Computed values

| Formula | Symmetry | Theory | Result |
|---|---|---|---|
| FrTl5Br6 | C2/m, #12 | r²SCAN+rVV10 | volume of the conventional unit cell 909.1 Å³; number of formula units Z 2 |
| Ti4Ga2GeC | P-3m1, #164 | SevenNet-l3i5 (machine-learned potential) | volume of the conventional unit cell 122.7 Å³; number of formula units Z 1; volume per atom 15.34 Å³ |
| fergusonite YNbO4 | C2/c | DFT-HSE06 | volume of the conventional unit cell 293.5 Å³; number of formula units Z 4; volume per atom 12.23 Å³ |
| IrI3F2 | C2/m | rev-vdW-DF2 | volume of the conventional unit cell (24 atoms) 591.8 Å³; volume per atom 24.66 Å³ |
| A-Nd2O3 | - | MACE-MPA-0 (machine-learned potential) | volume of the conventional unit cell (Z = 1) 78.14 Å³ |
| Ba3NiRu2Ir3As6 | F222, #22 | DFT-r2SCAN | volume of the conventional unit cell 1281 Å³; number of formula units Z 4 |
| V3Ni | Pm-3n, #223 | SOGGA | volume of the conventional unit cell (Z = 2) 97.53 Å³ |
| Zr2IrCu | P21/m, #11 | DFT-r2SCAN | volume of the conventional unit cell 144.2 Å³; number of atoms in the cell 8; volume per atom 18.02 Å³ |
| ScMgCuAu | F-43m, #216 | DFT-PBEsol | volume of the conventional unit cell 270.4 Å³; number of atoms in the cell 16 |
| Sr2PtCu | P21/m, #11 | DFT-r2SCAN | volume of the conventional unit cell (8 atoms) 216.7 Å³ |
| BC18O2F15 | P-1, #2 | r²SCAN+rVV10 | volume of the conventional unit cell (72 atoms) 847.4 Å³ |
| MgZnO2 | P-4m2, #115 | MACE-MPA-0 (machine-learned potential) | volume of the conventional unit cell 49.03 Å³; number of formula units Z 1 |
| Hf3Au2 | I4/mmm, #139 | DFT-r2SCAN | volume of the conventional unit cell (10 atoms) 200.1 Å³ |
| Y2Zr2Ag | I4/mmm, #139 | HSE03 | volume of the conventional unit cell (Z = 2) 252.9 Å³; volume per atom 25.29 Å³ |
| BeAu2 | I4/mmm, #139 | DFT-PBE | volume of the conventional unit cell (6 atoms) 87.77 Å³; volume per atom 14.63 Å³ |
| LaLuTa2(PO4)4(SO4)2 | P1 | DFT-HSE06 | volume of the conventional unit cell 530.4 Å³; number of formula units Z 1; volume per atom 15.60 Å³ |
| NaInAs | P-1, #2 | DFT-r2SCAN | volume of the conventional unit cell 161.7 Å³; number of formula units Z 2 |
| Ni4Ga3Sb | Im-3m, #229 | r²SCAN+rVV10 | volume of the conventional unit cell 205.8 Å³; number of atoms in the cell 16 |
| Li3Zn | Fm-3m, #225 | SCAN | volume of the conventional unit cell 260.0 Å³; number of formula units Z 4 |
| Ti2NbGe6 | C222, #21 | DFT-r2SCAN | volume of the conventional unit cell (Z = 2) 286.1 Å³ |
| NbMoPd2Si2 | Pmn21, #31 | DFT-PBE | volume of the conventional unit cell 179.5 Å³; number of formula units Z 2 |
| RbTl2PuBr6 | P21/c, #14 | r²SCAN+U | volume of the conventional unit cell 771.0 Å³; number of atoms in the cell 20 |
| La2Ag2Al3 | C2/m, #12 | DFT-r2SCAN | volume of the conventional unit cell 317.4 Å³; number of atoms in the cell 14 |
| AlGe6VO16 | Pmmm, #47 | r²SCAN+rVV10 | volume of the conventional unit cell 222.0 Å³; number of formula units Z 1 |